DFT results

- CdPb<sub>2</sub>S<sub>3</sub> [#71]: MACE-MPA-0 (machine-learned potential) lowest zone-center optical phonon frequency (negative if imaginary) -56.26 cm^-1
- La<sub>2</sub>AuAg<sub>3</sub> [#25], at 2 GPa: r2SCAN meta-GGA lowest zone-center optical phonon frequency (negative if imaginary) 53.46 cm^-1
- YClBr<sub>2</sub> [#12], +2.25% biaxial strain parallel to (001): PET-MAD-S 1.6+D3(BJ) (machine-learned potential) lowest zone-center optical phonon frequency (negative if imaginary) 39.48 cm^-1
- Al<sub>3</sub>NP<sub>2</sub> [#115], under uniaxial strain of +1.5% in the [001] direction: r2SCAN meta-GGA lowest zone-center optical phonon frequency (negative if imaginary) 103.4 cm^-1, mean κ<sub>lat</sub> (T = 300 K) 33.37 W m-1 K-1, phonon thermal conductivity perpendicular to the c-axis at room temperature 38.22 W m-1 K-1, lattice thermal conductivity parallel to c (300 K) 23.67 W m-1 K-1, direction-averaged lattice contribution to the thermal conductivity at room temperature with every element isotopically pure 33.37 W m-1 K-1